Compound & Symmetry & Method & Remark & Result \\
\hline
PtCoGe$_{2}$ & P2$_{1}$, #4 & MACE-MPA-0 (machine-learned potential) & doubtful: it relaxed to a cell whose proportions differ from the given one's by over 8% & unit cell volume 117.2 Å³; number of formula units Z 2; volume per atom 14.65 Å³ \\
ordered InGa$_{2}$As$_{0.5}$P$_{1.5}$Bi & C2, #5 & DFT (PBEsol) & - & unit cell volume 618.2 Å³; number of atoms in the cell 24; volume per atom 25.76 Å³ \\
ordered InGa$_{0.5}$Al$_{0.5}$Se$_{3}$ & P-6m2, #187 & PBE+D4 & - & unit cell volume 244.7 Å³; number of atoms in the cell 10 \\
rocksalt aluminum nitride & - & DFT (PBEsol) & - & unit cell volume 66.17 Å³; number of formula units Z 4 \\
NaCs$_{2}$AsCl$_{6}$ & Fm-3m, #225 & DFT (PBEsol) & - & unit cell volume (40 atoms) 1136 Å³ \\
Ba$_3$ThS$_7$ & #44 & r2SCAN+rVV10 & - & unit cell volume (Z = 2) 619.7 Å³ \\
Cs$_{4}$Sb$_{3}$As$_{3}$ & Cm, #8 & DFT (PBE) & - & unit cell volume 947.1 Å³; number of formula units Z 2 \\
CrNaCs$_{2}$F$_{6}$ & Fm-3m, #225 & r2SCAN+U & - & unit cell volume 654.8 Å³; number of formula units Z 4; volume per atom 16.37 Å³ \\
KBa3(CN2)(N3)F4 & Cmme & r2SCAN+rVV10 & - & unit cell volume (56 atoms) 987.3 Å³; volume per atom 17.63 Å³ \\
MnMoV$_{6}$ & P4/mmm, #123 & HSE06 hybrid DFT & - & unit cell volume (Z = 1) 102.9 Å³ \\
Fe$_{3}$Mn & P4/mmm, #123 & MACE-MPA-0 (machine-learned potential) & - & unit cell volume 45.87 Å³; number of atoms in the cell 4 \\
Ni$_{14}$CoMn & Amm2, #38 & r2SCAN meta-GGA & - & unit cell volume 343.0 Å³; number of formula units Z 2 \\
Ir$_{6}$CrMnSi$_{8}$ & R3, #146 & PET-OMat-S (machine-learned potential) & - & unit cell volume (hexagonal axes) 651.7 Å³; number of atoms in the cell 48 \\
Sb10Te3 & R-3m & r2SCAN+D4 & - & unit cell volume (hexagonal axes) 1234 Å³; number of formula units Z 3 \\
ordered Co$_{2}$VSi$_{0.5}$Ge$_{1.5}$ & Amm2, #38 & PET-OMat-S (machine-learned potential) & - & unit cell volume 268.9 Å³; number of atoms in the cell 20 \\
In$_{3}$YN$_{4}$ & Cm, #8 & r2SCAN meta-GGA & - & unit cell volume (16 atoms) 259.5 Å³ \\
FePd6Ni2 & Fmmm & DFT (PBEsol) & - & unit cell volume 481.7 Å³; number of atoms in the cell 36 \\
ordered In$_{0.8}$Al$_{0.2}$N & I-4m2, #119 & DFT (PBEsol) & - & unit cell volume 286.9 Å³; number of atoms in the cell 20 \\
MgSn$_{3}$SSe$_{3}$ & R3m, #160 & HSE06 hybrid DFT & - & unit cell volume (hexagonal axes) 607.1 Å³; number of atoms in the cell 24 \\
CsCuS2 & Cmcm & r2SCAN meta-GGA & - & unit cell volume 565.4 Å³; number of atoms in the cell 16; volume per atom 35.34 Å³ \\
Nb$_{2}$Sc$_{2}$O$_{7}$ & Fd-3m, #227 & r2SCAN meta-GGA & - & unit cell volume 985.8 Å³; number of atoms in the cell 88; volume per atom 11.20 Å³ \\
Ni3Ag3Sb2 & P4mm & DFT (PBEsol) & - & unit cell volume (Z = 1) 124.4 Å³ \\
Pa$_{2}$C$_{2}$S & C2/c, #15 & r2SCAN meta-GGA & - & unit cell volume 337.8 Å³; number of formula units Z 4 \\
Li$_{5}$Si & P-62m, #189 & DFT (PBEsol) & - & unit cell volume (Z = 1) 92.95 Å³; volume per atom 15.49 Å³ \\